First-principles data

half-Heusler lithium zinc nitride | r²SCAN shifted to the HSE06 gap | direct optical absorption coefficient α at λ = 589 nm 4.9 per μm | ideal solar conversion efficiency of a 0.5 micron thick PV cell without phonon-assisted absorption 24.3 %
NdCu3Fe4O12 (Im-3) | r²SCAN+U shifted to the HSE06 gap | direct optical absorption coefficient α at λ = 589 nm 0.00 per μm | ideal solar conversion efficiency of a 0.5 micron thick PV cell without phonon-assisted absorption 20.3 %
IrAsTe (P213) | r²SCAN shifted to the HSE06 gap | direct optical absorption coefficient α at λ = 589 nm 4.6 per μm | ideal solar conversion efficiency of a 0.5 micron thick PV cell without phonon-assisted absorption 15.1 %
AgBi5S8 (F-43m) | r²SCAN+rVV10 shifted to the HSE06 gap | direct optical absorption coefficient α at λ = 589 nm 0.00 per μm | ideal solar conversion efficiency of a 0.5 micron thick PV cell without phonon-assisted absorption 16.7 %
K2HgSe (Fm-3m) | r²SCAN+rVV10 shifted to the HSE06 gap | direct optical absorption coefficient α at λ = 589 nm 0.00 per μm | ideal solar conversion efficiency of a 0.5 micron thick PV cell without phonon-assisted absorption 10.7 %
YAg3Co4O12 (Im-3) | r²SCAN+U shifted to the HSE06 gap | direct optical absorption coefficient α at λ = 589 nm 0.00 per μm | ideal solar conversion efficiency of a 0.5 micron thick PV cell without phonon-assisted absorption 7.6 %
Mg3Si6P8 (P4332) | r²SCAN shifted to the HSE06 gap | direct optical absorption coefficient α at λ = 589 nm 0.00 per μm | ideal solar conversion efficiency of a 0.5 micron thick PV cell without phonon-assisted absorption 8.2 %